DFT results

With DFT (PBEsol), we obtain for tetragonal Zn<sub>5</sub>In<sub>2</sub>S<sub>8</sub> [I-4m2] a volume of the conventional unit cell of 633.1 Å³ and a number of formula units Z of 2.
With r2SCAN+U, we obtain for monoclinic CaMoSiO<sub>5</sub> [C2/c] a volume of the conventional unit cell of 388.8 Å³, a number of formula units Z of 4 and a volume per atom of 12.15 Å³.
Calculations on orthorhombic Nb<sub>2</sub>WMo [Cmmm] with DFT (PBEsol) yield a volume of the conventional unit cell of 130.9 Å³ and a number of formula units Z of 2.
With DFT (PBEsol), we obtain for LaAl2B2 [P-3m1] a volume of the conventional unit cell (Z = 1) of 80.57 Å³ and a volume per atom of 16.11 Å³.
With DFT (PBEsol), we obtain for orthorhombic Pt<sub>5</sub>Al<sub>6</sub> [Immm] a volume of the conventional unit cell of 329.9 Å³ and a number of formula units Z of 2.
With DFT (r2SCAN), we obtain for orthorhombic Sr<sub>2</sub>O(O<sub>3</sub>) [Cmcm] a volume of the conventional unit cell of 385.2 Å³ and a number of formula units Z of 4.
With MACE-MPA-0 (machine-learned potential), we obtain for NbAg2 [P6/mmm] a volume of the conventional unit cell (Z = 1) of 53.12 Å³.
With EAM (force field), we obtain for monoclinic Ti<sub>2</sub>WAl<sub>2</sub> [C2/m] (remark: doubtful: it relaxed to a cell whose proportions differ from the given one's by over 8%) a volume of the conventional unit cell of 176.8 Å³ and a number of formula units Z of 2.
With DFT (r2SCAN), we obtain for Zr2Ti2BiSb [I4mm] a volume of the conventional unit cell (Z = 2) of 254.1 Å³.
With PET-MAD-S 1.6 (machine-learned potential), we obtain for AlB2-type VB<sub>2</sub> [P6/mmm] a volume of the conventional unit cell of 23.16 Å³ and a number of atoms in the cell of 3.
With SOGGA, we obtain for RbKNaAuF6 [F-43m] a volume of the conventional unit cell (40 atoms) of 645.2 Å³.
With hybrid DFT (HSE06), we obtain for tetragonal TaCu<sub>2</sub>Al [P4/mmm] a volume of the conventional unit cell (4 atoms) of 55.95 Å³.